| Compound | Symmetry | Case | Theory | Remark | Extinction coefficient at 589 nm |
|---|---|---|---|---|---|
| CaZn2As2 | P4/nmm | on the lattice of CaCu2As2 | r2SCAN | doubtful | 2.926 |
| AgCuTeO4 | I-4 | - | PBEsol | doubtful: two programs disagree under PBEsol | 0.790 |
| Nb4O5 | P42/nmc | - | r2SCAN | doubtful: two programs disagree under PBEsol | 1.232 |